Simulation summary

[r2SCAN with HSE06 band edges] c-Zr3N4 (I-43d, #220), native zirconium interstitial (remark: further charges may be stable): number of unpaired electrons in the +4 charge state = 0.00, number of unpaired electrons in the +2 charge state = 0.00, number of unpaired electrons in the +1 charge state = 1
[r2SCAN+rVV10 with HSE06 band edges] AgCd2AlTe4 (I-42m), Cd vacancy (remark: further charges may be stable): number of unpaired electrons in the 0 charge state = 0.00, number of unpaired electrons in the -1 charge state = 1, number of unpaired electrons in the -2 charge state = 0.00
[r2SCAN with HSE06 band edges] ZnAlAsS (R3m), Li on Zn's site (remark: further charges may be stable): number of unpaired electrons in the 0 charge state = 1, number of unpaired electrons in the -1 charge state = 0.00
[r2SCAN+rVV10 with HSE06 band edges] C18H15CrNO3 (P-1), Cr vacancy: number of unpaired electrons in the 0 charge state = 0.00, number of unpaired electrons in the -1 charge state = 1, number of unpaired electrons in the -2 charge state = 0.00
[r2SCAN+rVV10 with HSE06 band edges] Ba2OTe (P4/nmm, #129), tellurium vacancy: number of unpaired electrons in the +2 charge state = 0.00, number of unpaired electrons in the +1 charge state = 1, number of unpaired electrons in the 0 charge state = 0.00
[r2SCAN with HSE06 band edges] Li3SbO4 (P2/c, #13), carbon-for-oxygen substitution, Wyckoff position 4g (0.28, 0.4, 0.51) (remark: further charges may be stable): number of unpaired electrons in the +4 charge state = 0.00, number of unpaired electrons in the +2 charge state = 0.00, number of unpaired electrons in the 0 charge state = 0.00, number of unpaired electrons in the -1 charge state = 1, number of unpaired electrons in the -2 charge state = 0.00
[r2SCAN with HSE06 band edges] Y2(CN2)3 (C2/m), Ca on Y's site (remark: further charges may be stable): number of unpaired electrons in the 0 charge state = 1, number of unpaired electrons in the -1 charge state = 0.00
[r2SCAN+rVV10 with HSE06 band edges] Mg2TeSe (I-42d), Se vacancy (remark: further charges may be stable): number of unpaired electrons in the +2 charge state = 0.00, number of unpaired electrons in the 0 charge state = 0.00, number of unpaired electrons in the -1 charge state = 1
[r2SCAN+rVV10 with HSE06 band edges] 3R-MoSe2, iron-for-molybdenum substitution: number of unpaired electrons in the +1 charge state = 1, number of unpaired electrons in the 0 charge state = 2, number of unpaired electrons in the -1 charge state = 3, number of unpaired electrons in the -2 charge state = 4, number of unpaired electrons in the -3 charge state = 5
[r2SCAN+rVV10 with HSE06 band edges] alpha-MoO3 (Pnma, #62), chlorine-for-oxygen substitution, Wyck. 4c, x/a = 0.23, y/b = 0.25, z/c = 0.03 (remark: further charges may be stable): number of unpaired electrons in the +1 charge state = 0.00, number of unpaired electrons in the 0 charge state = 1
[r2SCAN with HSE06 band edges] MgGeO3 (Pbca, #61), fluorine-for-oxygen substitution, Wyck. 8c, x/a = 0.03, y/b = 0.69, z/c = 0.49: number of unpaired electrons in the +1 charge state = 0.00, number of unpaired electrons in the 0 charge state = 1, number of unpaired electrons in the -1 charge state = 0.00
[r2SCAN with HSE06 band edges] GaAlP2 (P-4m2, #115), native aluminum interstitial (remark: further charges may be stable): number of unpaired electrons in the +3 charge state = 0.00, number of unpaired electrons in the +2 charge state = 1, number of unpaired electrons in the +1 charge state = 0.00
[r2SCAN+rVV10 with HSE06 band edges] Sr2ZnP2 (Cmc2_1, #36), native strontium interstitial (remark: further charges may be stable): number of unpaired electrons in the +2 charge state = 0.00, number of unpaired electrons in the +1 charge state = 1, number of unpaired electrons in the 0 charge state = 0.00
[r2SCAN with HSE06 band edges] Mg8B5N10I (Imma, #74), iodine vacancy: number of unpaired electrons in the +1 charge state = 0.00, number of unpaired electrons in the 0 charge state = 1, number of unpaired electrons in the -1 charge state = 0.00
[r2SCAN+rVV10 with HSE06 band edges] wurtzite MgTe, nitrogen-for-tellurium substitution: number of unpaired electrons in the +3 charge state = 0.00, number of unpaired electrons in the 0 charge state = 1, number of unpaired electrons in the -1 charge state = 0.00
[r2SCAN with HSE06 band edges] normal spinel Mg2TiO4, native oxygen interstitial: number of unpaired electrons in the +2 charge state = 2, number of unpaired electrons in the +1 charge state = 1, number of unpaired electrons in the 0 charge state = 0.00, number of unpaired electrons in the -1 charge state = 1, number of unpaired electrons in the -2 charge state = 0.00
[r2SCAN+rVV10 with HSE06 band edges] CaLaAgTe3 (P2_1/m, #11), vanadium-for-calcium substitution (remark: further charges may be stable): number of unpaired electrons in the +1 charge state = 2, number of unpaired electrons in the 0 charge state = 3
[r2SCAN+rVV10 with HSE06 band edges] Ag3NbSe2S2 (Cmm2, #35), selenium vacancy (remark: further charges may be stable): number of unpaired electrons in the 0 charge state = 0.00, number of unpaired electrons in the -1 charge state = 1
[r2SCAN with HSE06 band edges] Li3BS3 (Pnma, #62), beryllium-for-boron substitution: number of unpaired electrons in the +1 charge state = 0.00, number of unpaired electrons in the 0 charge state = 1, number of unpaired electrons in the -1 charge state = 0.00
[r2SCAN+rVV10 with HSE06 band edges] SeO2 (P4_2/mbc, #135), oxygen vacancy, Wyck. 8h, x/a = 0.06, y/b = 0.83, z/c = 0 (remark: further charges may be stable; The perfect crystal gains by a distortion that a defect or a carrier set off in another calculation, so it is probably unstable at 0 K, and these numbers are for the undistorted form): number of unpaired electrons in the +2 charge state = 0.00, number of unpaired electrons in the +1 charge state = 1, number of unpaired electrons in the 0 charge state = 0.00
[r2SCAN with HSE06 band edges] MgMoN2 (P63/mmc), Mg on Mo's site: number of unpaired electrons in the -1 charge state = 1, number of unpaired electrons in the -2 charge state = 0.00
[r2SCAN with HSE06 band edges] AgCu2AsS4 (I-42m, #121), molybdenum-for-arsenic substitution: number of unpaired electrons in the +1 charge state = 0.00, number of unpaired electrons in the 0 charge state = 1, number of unpaired electrons in the -1 charge state = 2
[r2SCAN+rVV10 with HSE06 band edges] MgHg3S4 (P-43m, #215), sulfur antisite on the mercury site: number of unpaired electrons in the +3 charge state = 1, number of unpaired electrons in the +2 charge state = 0.00, number of unpaired electrons in the +1 charge state = 1, number of unpaired electrons in the 0 charge state = 0.00, number of unpaired electrons in the -1 charge state = 1, number of unpaired electrons in the -2 charge state = 0.00
[r2SCAN+rVV10 with HSE06 band edges] K3BAs2 (C2/c), Fe on K's site, site 8f at 0.2 0.45 0.98: number of unpaired electrons in the +1 charge state = 4, number of unpaired electrons in the 0 charge state = 3, number of unpaired electrons in the -1 charge state = 2